First-principles data

Fm-3m BaO (100)/P41212 SiO2 (001) interface | r2SCAN+rVV10 with HSE06 band edges | valence offset (film less substrate): 3.28 eV | conduction offset (film less substrate): -1.05 eV
Pnma SrCaGe (100)/I41/a SrAu2O4 (110) interface | r2SCAN+rVV10 with HSE06 band edges | valence offset (film less substrate): 1.99 eV | conduction offset (film less substrate): -0.282 eV
Fm-3m CaTe(100) on P4mm BaTiO3(100) | r2SCAN+rVV10 with HSE06 band edges | valence offset (film less substrate): 3.14 eV | conduction offset (film less substrate): 1.88 eV
I-42d CuAlSe2 (110)/I-42d ZnSnP2 (110) interface | r2SCAN+rVV10 (remark: not checked against measurements) | valence offset (film less substrate): 0.06 eV | conduction offset (film less substrate): 0.29 eV
R-3m Ba2NF (0001)/P63/mmc MoSe2 (0001) interface, fit 2 | r2SCAN+rVV10 with HSE06 band edges | valence offset (film less substrate): 0.709 eV | conduction offset (film less substrate): 1.15 eV
Fm-3m SrO(100) on P-4m2 InGaAs2(001) [zincblende (100)] | r2SCAN+rVV10 with HSE06 band edges | valence offset (film less substrate): -2.85 eV | conduction offset (film less substrate): 1.37 eV
Ima2 Ba2In2O5 (100)/Fm-3m CrN (100) interface | r2SCAN+rVV10 with HSE06 band edges | valence offset (film less substrate): 0.22 eV | conduction offset (film less substrate): 0.78 eV
R-3m KNdS2(10-14) on F-43m CuBr(110) | r2SCAN+rVV10 with HSE06 band edges (remark: 4f levels left out) | valence offset (film less substrate): -0.649 eV | conduction offset (film less substrate): 0.236 eV
Pm-3m BaZrO3 (100)/I4/mmm Ba2ZnN2 (001) interface | r2SCAN+rVV10 with HSE06 band edges | valence offset (film less substrate): -1.86 eV | conduction offset (film less substrate): 1.64 eV
Fm-3m ThO2(110) on I-42d CuInSe2(110) | r2SCAN+rVV10 with HSE06 band edges | valence offset (film less substrate): -2.92 eV | conduction offset (film less substrate): 2.37 eV
Fd-3m La2Zr2O7 (110)/P-4m2 CdZnTe2 (100) [zincblende (110)] interface | r2SCAN+rVV10 with HSE06 band edges | valence offset (film less substrate): -2.48 eV | conduction offset (film less substrate): 1.53 eV
R-3 Te4O9 (0001)/F-43m BN (111)B interface | r2SCAN+rVV10 with HSE06 band edges | valence offset (film less substrate): -0.12 eV | conduction offset (film less substrate): -2.29 eV
P4/nmm LaOCl (001)/Fm-3m K2S (110) interface | r2SCAN+rVV10 with HSE06 band edges | valence offset (film less substrate): -2.47 eV | conduction offset (film less substrate): -0.221 eV
Fd-3m ZnGa2O4 (111)/R-3c InF3 (01-12) interface | r2SCAN+rVV10 with HSE06 band edges | valence offset (film less substrate): 4.01 eV | conduction offset (film less substrate): 1.99 eV
Fm-3m RbH(100) on Fm-3m CsF(100) | r2SCAN+rVV10 with HSE06 band edges | valence offset (film less substrate): 3.45 eV | conduction offset (film less substrate): 0.00764 eV
Pnma YF3 (010)/I-42d CuInTe2 (110) interface | r2SCAN+rVV10 with HSE06 band edges | valence offset (film less substrate): -5.97 eV | conduction offset (film less substrate): 3.51 eV